According to r2SCAN with spin–orbit coupling, Sr2PtHfO6 in #225 has a r2SCAN gap with the coupling of 2.26 eV. According to r2SCAN with spin–orbit coupling, LaOSe in #139 has a r2SCAN gap with the coupling of 1.27 eV. According to r2SCAN with spin–orbit coupling, langbeinite-type Cs2Ca2Be3F12 has a r2SCAN gap with the coupling of 8.09 eV. At the r2SCAN with spin–orbit coupling level, Rb2LiNp3O12 in #166 shows a r2SCAN gap with the coupling of 0.79 eV. At the r2SCAN with spin–orbit coupling level, CaTiF6 in C2/m shows a r2SCAN gap with the coupling of 5.39 eV. According to r2SCAN with spin–orbit coupling, C10H9ClN4OS in P-1 has a r2SCAN gap with the coupling of 2.92 eV. According to r2SCAN with spin–orbit coupling, C18H18Br2O10 in #2 has a r2SCAN gap with the coupling of 2.99 eV. According to r2SCAN with spin–orbit coupling, pyrochlore Tl2Ge2O7 has a r2SCAN gap with the coupling of 0.38 eV. At the r2SCAN with spin–orbit coupling level, Tl2Mg(CO3)2 in #148 shows a r2SCAN gap with the coupling of 2.83 eV. According to r2SCAN with spin–orbit coupling, P4O7 in #14 has a r2SCAN gap with the coupling of 4.18 eV. According to r2SCAN with spin–orbit coupling, Sr3MgTa2O9 in #164 has a r2SCAN gap with the coupling of 3.79 eV. At the r2SCAN with spin–orbit coupling level, CdTc2O8 in P-3m1 shows a r2SCAN gap with the coupling of 3.67 eV.